First-principles data

DFT-r2SCAN run on Zr2Co in Immm finished: states at the Fermi level = 0.98 per eV per atom